{"formula": "Cu2SnTe3", "sg": "Imm2", "xc": "HSE06", "volume per atom [Å^3/atom]": 29.0}
{"formula": "NaMgSbO4", "sg": "Pbcn", "xc": "r2SCAN", "E_compound − E_competing phases [meV/atom]": 22}
{"formula": "ordered HfSe1.5S0.5", "sg": "Pmn2_1", "case": "at 300 kelvin", "xc": "r2SCAN+rVV10", "median group velocity vg of the heat carriers in the direction of maximum thermal conductivity [km s⁻¹]": 2.4, "median τ of heat-carrying phonons along the κ_max direction [ps]": 22}
{"formula": "hexagonal Pr(0001)/monoclinic Lu2SiO5(11-1) interface", "xc": "r2SCAN+rVV10 with HSE06 band edges", "remark": "this method failed a lab check: a barrier's change between two metals on one substrate; 4f levels left out", "Schottky barrier Φn [eV]": 1.42, "Schottky barrier Φp [eV]": 5.09}